Calculated properties

With r2SCAN meta-GGA, we obtain for ordered Ba₀.₂Sr₀.₈O (space group C2/m) a unit cell volume of 359.6 Å³ and a number of atoms in the cell of 20.
With DFT (PBEsol), we obtain for Ba2SrNBi (space group P4/mmm) a unit cell volume (Z = 1) of 155.8 Å³.
Calculations on NiO₂ (space group Fd3̄m) with PBE+D3(BJ) yield a unit-cell volume of 496.4 Å³ and a number of formula units Z of 16.
With DFT (PBEsol), we obtain for Cs2Al2P2S (space group C2/m) a volume of the conventional unit cell (Z = 2) of 380.0 Å³.